Mg<sub>3</sub>O<sub>2</sub>(SeO<sub>3</sub>) [P2/c] by r2SCAN+rVV10 => formation energy per atom -2.30 eV/atom
ThOs2 [P63/mmc] by r2SCAN meta-GGA => formation energy per atom -0.26 eV/atom
MgZnSc<sub>6</sub>Ti<sub>8</sub>N<sub>16</sub> [P222] by r2SCAN meta-GGA => formation energy per atom -1.84 eV/atom
AgMnTe<sub>2</sub> [Ibam] by r2SCAN+rVV10 => formation energy per atom -0.25 eV/atom